Calculated properties

At the DFT-r2SCAN level, K₂WTcO₆ (space group Fm3̄m) shows a density of 6.26 g/cm³ and a cohesive energy of 5.45 eV/atom.
According to DFT-r2SCAN, YZnAl (space group P6₃/mmc) has a density of 4.86 g/cm³, an energy above competing phases of 6 meV/atom, a cohesive energy of 3.57 eV/atom and a states at Fermi level of 0.57 per eV per atom.
According to DFT-PBE, TmNiBe₂ (space group Cmcm) has a density of 7.22 g/cm³, an energy above competing phases of 88 meV/atom and a states at Fermi level of 0.58 per eV per atom.
At the DFT-r2SCAN level, cubic perovskite RbPbF₃ (space group Pm3̄m) shows a density of 5.26 g/cm³, an energy above competing phases of 68 meV/atom and a cohesive energy of 3.88 eV/atom.